First-principles data

Calculations on BaCa2Pt9 (No. 166) with r2SCAN yield a Drude plasma frequency of 3.41 eV, a root-mean-square Fermi velocity of 4.43 ×10⁵ m/s, a resistivity–mean free path product (ρλ) of 20.1 ×10⁻¹⁶ Ω m², a lowest free-carrier plasma energy of 2.14 eV, a largest intraband plasma frequency of 3.89 eV and a resistivity–mean free path product along the best axis of 15.7 ×10⁻¹⁶ Ω m².
With r2SCAN, we obtain for Ba2Ca6Rh (Fm-3m) a Drude plasma frequency of 2.29 eV, a root-mean-square Fermi velocity of 2.81 ×10⁵ m/s and a resistivity–mean free path product (ρλ) of 29.5 ×10⁻¹⁶ Ω m².
With r2SCAN, we obtain for Ti5Sn3As (No. 193) a Drude plasma frequency of 2.37 eV, a root-mean-square Fermi velocity of 2.82 ×10⁵ m/s, a resistivity–mean free path product (ρλ) of 25.7 ×10⁻¹⁶ Ω m², a lowest free-carrier plasma energy of 1.98 eV, a largest intraband plasma frequency of 2.99 eV and a resistivity–mean free path product along the best axis of 16.7 ×10⁻¹⁶ Ω m².
With r2SCAN, we obtain for Ba2Ni4Ga3Sn (No. 115) a Drude plasma frequency of 3.70 eV, a root-mean-square Fermi velocity of 4.07 ×10⁵ m/s, a resistivity–mean free path product (ρλ) of 15.6 ×10⁻¹⁶ Ω m², a lowest free-carrier plasma energy of 2.13 eV, a largest intraband plasma frequency of 4.27 eV and a resistivity–mean free path product along the best axis of 11.7 ×10⁻¹⁶ Ω m².
Calculations on CdIrCl6 (No. 5) with r2SCAN+rVV10 yield a Drude plasma frequency of 1.07 eV, a root-mean-square Fermi velocity of 1.37 ×10⁵ m/s, a resistivity–mean free path product (ρλ) of 62.7 ×10⁻¹⁶ Ω m², a lowest free-carrier plasma energy of 0.90 eV, a largest intraband plasma frequency of 1.21 eV and a resistivity–mean free path product along the best axis of 50.7 ×10⁻¹⁶ Ω m².
With r2SCAN, we obtain for La2YRh4Sn3 (No. 115) a Drude plasma frequency of 3.07 eV, a root-mean-square Fermi velocity of 3.75 ×10⁵ m/s, a resistivity–mean free path product (ρλ) of 20.4 ×10⁻¹⁶ Ω m², a lowest free-carrier plasma energy of 2.23 eV, a largest intraband plasma frequency of 3.42 eV and a resistivity–mean free path product along the best axis of 16.5 ×10⁻¹⁶ Ω m².
Calculations on YbNiGa2 (No. 63) with r2SCAN yield a Drude plasma frequency of 4.05 eV, a root-mean-square Fermi velocity of 3.51 ×10⁵ m/s, a resistivity–mean free path product (ρλ) of 11.2 ×10⁻¹⁶ Ω m², a lowest free-carrier plasma energy of 3.47 eV, a largest intraband plasma frequency of 4.44 eV and a resistivity–mean free path product along the best axis of 9.34 ×10⁻¹⁶ Ω m².
Calculations on La4InGe3 (Pmm2) with r2SCAN yield a Drude plasma frequency of 2.49 eV, a root-mean-square Fermi velocity of 3.42 ×10⁵ m/s, a resistivity–mean free path product (ρλ) of 28.8 ×10⁻¹⁶ Ω m², a lowest free-carrier plasma energy of 1.50 eV, a largest intraband plasma frequency of 3.65 eV and a resistivity–mean free path product along the best axis of 13.9 ×10⁻¹⁶ Ω m².
Calculations on Mo2Cr3B4 (No. 14) with r2SCAN yield a Drude plasma frequency of 2.84 eV, a root-mean-square Fermi velocity of 2.26 ×10⁵ m/s, a resistivity–mean free path product (ρλ) of 14.8 ×10⁻¹⁶ Ω m², a lowest free-carrier plasma energy of 2.28 eV, a largest intraband plasma frequency of 3.30 eV and a resistivity–mean free path product along the best axis of 11.1 ×10⁻¹⁶ Ω m².
Calculations on Sr2In2Bi3 (No. 12) with r2SCAN+rVV10 yield a Drude plasma frequency of 1.54 eV, a root-mean-square Fermi velocity of 4.09 ×10⁵ m/s, a resistivity–mean free path product (ρλ) of 92.5 ×10⁻¹⁶ Ω m², a lowest free-carrier plasma energy of 0.88 eV, a largest intraband plasma frequency of 1.98 eV and a resistivity–mean free path product along the best axis of 63.2 ×10⁻¹⁶ Ω m².
With r2SCAN+rVV10, we obtain for Ba3Au4Sb4 (No. 71) a Drude plasma frequency of 3.15 eV, a root-mean-square Fermi velocity of 6.04 ×10⁵ m/s, a resistivity–mean free path product (ρλ) of 33.9 ×10⁻¹⁶ Ω m², a lowest free-carrier plasma energy of 2.13 eV, a largest intraband plasma frequency of 3.61 eV and a resistivity–mean free path product along the best axis of 26.3 ×10⁻¹⁶ Ω m².
With r2SCAN, we obtain for Li3Pt2P (No. 141) a Drude plasma frequency of 3.86 eV, a root-mean-square Fermi velocity of 5.67 ×10⁵ m/s, a resistivity–mean free path product (ρλ) of 19.9 ×10⁻¹⁶ Ω m², a lowest free-carrier plasma energy of 3.09 eV, a largest intraband plasma frequency of 4.19 eV and a resistivity–mean free path product along the best axis of 16.9 ×10⁻¹⁶ Ω m².
Calculations on Sr2MgNiIn6 (P-3m1) with r2SCAN yield a Drude plasma frequency of 4.22 eV, a root-mean-square Fermi velocity of 6.25 ×10⁵ m/s, a resistivity–mean free path product (ρλ) of 18.2 ×10⁻¹⁶ Ω m², a lowest free-carrier plasma energy of 3.89 eV, a largest intraband plasma frequency of 4.38 eV and a resistivity–mean free path product along the best axis of 17.7 ×10⁻¹⁶ Ω m².
Calculations on Cr5B3 (I4/mcm) with r2SCAN yield a Drude plasma frequency of 4.39 eV, a root-mean-square Fermi velocity of 3.10 ×10⁵ m/s, a resistivity–mean free path product (ρλ) of 8.33 ×10⁻¹⁶ Ω m², a lowest free-carrier plasma energy of 4.19 eV, a largest intraband plasma frequency of 4.76 eV and a resistivity–mean free path product along the best axis of 7.41 ×10⁻¹⁶ Ω m².
With r2SCAN, we obtain for Sc2Ti3Zn2 (No. 160) a Drude plasma frequency of 1.65 eV, a root-mean-square Fermi velocity of 1.74 ×10⁵ m/s, a resistivity–mean free path product (ρλ) of 33.8 ×10⁻¹⁶ Ω m², a lowest free-carrier plasma energy of 1.62 eV, a largest intraband plasma frequency of 1.67 eV and a resistivity–mean free path product along the best axis of 33.2 ×10⁻¹⁶ Ω m².
With r2SCAN, we obtain for V2W3Cr (No. 65) a Drude plasma frequency of 6.38 eV, a root-mean-square Fermi velocity of 6.91 ×10⁵ m/s, a resistivity–mean free path product (ρλ) of 8.98 ×10⁻¹⁶ Ω m², a lowest free-carrier plasma energy of 5.97 eV, a largest intraband plasma frequency of 6.73 eV and a resistivity–mean free path product along the best axis of 8.13 ×10⁻¹⁶ Ω m².
Calculations on SrMgRh2Ge2 (No. 99) with r2SCAN yield a Drude plasma frequency of 3.63 eV, a root-mean-square Fermi velocity of 5.26 ×10⁵ m/s, a resistivity–mean free path product (ρλ) of 20.9 ×10⁻¹⁶ Ω m², a lowest free-carrier plasma energy of 3.39 eV, a largest intraband plasma frequency of 4.05 eV and a resistivity–mean free path product along the best axis of 18.4 ×10⁻¹⁶ Ω m².
With r2SCAN, we obtain for YZnGe2 (I4/mmm) a Drude plasma frequency of 4.51 eV, a root-mean-square Fermi velocity of 7.21 ×10⁵ m/s, a resistivity–mean free path product (ρλ) of 19.1 ×10⁻¹⁶ Ω m², a lowest free-carrier plasma energy of 3.59 eV, a largest intraband plasma frequency of 4.91 eV and a resistivity–mean free path product along the best axis of 17.2 ×10⁻¹⁶ Ω m².
With r2SCAN, we obtain for Ca3IrGe3 (No. 63) a Drude plasma frequency of 2.91 eV, a root-mean-square Fermi velocity of 4.15 ×10⁵ m/s, a resistivity–mean free path product (ρλ) of 25.1 ×10⁻¹⁶ Ω m², a lowest free-carrier plasma energy of 1.58 eV, a largest intraband plasma frequency of 4.27 eV and a resistivity–mean free path product along the best axis of 11.9 ×10⁻¹⁶ Ω m².
With r2SCAN+rVV10, we obtain for AuTa2S6 (No. 12) a Drude plasma frequency of 2.10 eV, a root-mean-square Fermi velocity of 3.79 ×10⁵ m/s, a resistivity–mean free path product (ρλ) of 48.6 ×10⁻¹⁶ Ω m², a lowest free-carrier plasma energy of 0.54 eV, a largest intraband plasma frequency of 3.44 eV and a resistivity–mean free path product along the best axis of 18.9 ×10⁻¹⁶ Ω m².
With r2SCAN, we obtain for MgNi2Si (P63/mmc) a Drude plasma frequency of 5.97 eV, a root-mean-square Fermi velocity of 5.69 ×10⁵ m/s, a resistivity–mean free path product (ρλ) of 8.37 ×10⁻¹⁶ Ω m², a lowest free-carrier plasma energy of 5.07 eV, a largest intraband plasma frequency of 6.37 eV and a resistivity–mean free path product along the best axis of 7.59 ×10⁻¹⁶ Ω m².
With r2SCAN, we obtain for BaMg5Au3 (No. 63) a Drude plasma frequency of 4.41 eV, a root-mean-square Fermi velocity of 5.80 ×10⁵ m/s, a resistivity–mean free path product (ρλ) of 16.4 ×10⁻¹⁶ Ω m², a lowest free-carrier plasma energy of 3.26 eV, a largest intraband plasma frequency of 5.15 eV and a resistivity–mean free path product along the best axis of 12.4 ×10⁻¹⁶ Ω m².
With r2SCAN, we obtain for NiInSn3 (C2/m) a Drude plasma frequency of 4.05 eV, a root-mean-square Fermi velocity of 6.64 ×10⁵ m/s, a resistivity–mean free path product (ρλ) of 21.4 ×10⁻¹⁶ Ω m², a lowest free-carrier plasma energy of 3.70 eV, a largest intraband plasma frequency of 4.42 eV and a resistivity–mean free path product along the best axis of 18.8 ×10⁻¹⁶ Ω m².
Calculations on TbNiAl (No. 189) with r2SCAN yield a Drude plasma frequency of 3.55 eV, a root-mean-square Fermi velocity of 3.49 ×10⁵ m/s, a resistivity–mean free path product (ρλ) of 14.4 ×10⁻¹⁶ Ω m², a lowest free-carrier plasma energy of 2.82 eV, a largest intraband plasma frequency of 4.69 eV and a resistivity–mean free path product along the best axis of 8.65 ×10⁻¹⁶ Ω m².
With r2SCAN, we obtain for Rh5Ir4Cu (No. 123) a Drude plasma frequency of 6.96 eV, a root-mean-square Fermi velocity of 4.94 ×10⁵ m/s, a resistivity–mean free path product (ρλ) of 5.43 ×10⁻¹⁶ Ω m², a lowest free-carrier plasma energy of 5.20 eV, a largest intraband plasma frequency of 7.69 eV and a resistivity–mean free path product along the best axis of 4.47 ×10⁻¹⁶ Ω m².
With r2SCAN, we obtain for Ca3In2Ga9 (No. 71) a Drude plasma frequency of 5.16 eV, a root-mean-square Fermi velocity of 8.20 ×10⁵ m/s, a resistivity–mean free path product (ρλ) of 16.3 ×10⁻¹⁶ Ω m², a lowest free-carrier plasma energy of 4.65 eV, a largest intraband plasma frequency of 5.59 eV and a resistivity–mean free path product along the best axis of 15.0 ×10⁻¹⁶ Ω m².
With r2SCAN, we obtain for BaInGa3 (No. 107) a Drude plasma frequency of 4.84 eV, a root-mean-square Fermi velocity of 8.39 ×10⁵ m/s, a resistivity–mean free path product (ρλ) of 18.8 ×10⁻¹⁶ Ω m², a lowest free-carrier plasma energy of 3.64 eV, a largest intraband plasma frequency of 5.35 eV and a resistivity–mean free path product along the best axis of 15.6 ×10⁻¹⁶ Ω m².
Calculations on Sc4CoNi2 (No. 166) with r2SCAN yield a Drude plasma frequency of 3.42 eV, a root-mean-square Fermi velocity of 4.01 ×10⁵ m/s, a resistivity–mean free path product (ρλ) of 17.5 ×10⁻¹⁶ Ω m², a lowest free-carrier plasma energy of 3.28 eV, a largest intraband plasma frequency of 3.49 eV and a resistivity–mean free path product along the best axis of 16.8 ×10⁻¹⁶ Ω m².
With r2SCAN, we obtain for V2FeNi5 (No. 55) a Drude plasma frequency of 2.59 eV, a root-mean-square Fermi velocity of 2.13 ×10⁵ m/s, a resistivity–mean free path product (ρλ) of 20.4 ×10⁻¹⁶ Ω m², a lowest free-carrier plasma energy of 2.50 eV, a largest intraband plasma frequency of 2.71 eV and a resistivity–mean free path product along the best axis of 17.8 ×10⁻¹⁶ Ω m².
Calculations on RhSi4P4 (No. 1) with r2SCAN yield a Drude plasma frequency of 3.01 eV, a root-mean-square Fermi velocity of 3.89 ×10⁵ m/s, a resistivity–mean free path product (ρλ) of 22.9 ×10⁻¹⁶ Ω m², a lowest free-carrier plasma energy of 2.43 eV, a largest intraband plasma frequency of 3.50 eV and a resistivity–mean free path product along the best axis of 18.2 ×10⁻¹⁶ Ω m².
With r2SCAN, we obtain for Ti2VNi12Al (No. 187) a Drude plasma frequency of 1.60 eV, a root-mean-square Fermi velocity of 2.42 ×10⁵ m/s, a resistivity–mean free path product (ρλ) of 58.5 ×10⁻¹⁶ Ω m², a lowest free-carrier plasma energy of 1.49 eV, a largest intraband plasma frequency of 1.80 eV and a resistivity–mean free path product along the best axis of 41.3 ×10⁻¹⁶ Ω m².
With r2SCAN+rVV10, we obtain for Cr2TiTe4 (C2/m) a Drude plasma frequency of 1.04 eV, a root-mean-square Fermi velocity of 2.42 ×10⁵ m/s, a resistivity–mean free path product (ρλ) of 119 ×10⁻¹⁶ Ω m², a lowest free-carrier plasma energy of 0.78 eV, a largest intraband plasma frequency of 1.18 eV and a resistivity–mean free path product along the best axis of 94.8 ×10⁻¹⁶ Ω m².